With r²SCAN, we obtain for TiRuIrPt (space group Pmmm) an elastic constant (C11) of 422 GPa, an elastic constant (C12) of 228 GPa, an elastic constant (C13) of 213 GPa, an elastic constant (C22) of 452 GPa, an elastic constant (C23) of 185 GPa and an elastic constant (C33) of 458 GPa.
With r²SCAN+rVV10, we obtain for tetragonal Bi1 Co1 Ga1 La2 (space group P4/mmm) an elastic constant (C11) of 83.0 GPa, an elastic constant (C12) of 60.2 GPa, an elastic constant (C13) of 38.0 GPa, an elastic constant (C33) of 183 GPa, an elastic constant (C44) of 35.8 GPa and an elastic constant (C66) of 26.2 GPa.
With r²SCAN, we obtain for monoclinic Cr1 Ga1 Pt1 (space group Cm) an elastic constant (C11) of 190 GPa, an elastic constant (C12) of 137 GPa, an elastic constant (C13) of 90.6 GPa, an elastic constant (C22) of 229 GPa, an elastic constant (C23) of 128 GPa and an elastic constant (C33) of 235 GPa.
Calculations on CaSeO3 (space group P21/c) with r²SCAN yield an elastic constant (C44) of 41.1 GPa, an elastic constant (C55) of 21.6 GPa, an elastic constant (C66) of 32.2 GPa, an elastic constant (C15) of -7.9 GPa, an elastic constant (C25) of -6.7 GPa and an elastic constant (C35) of -0.4 GPa.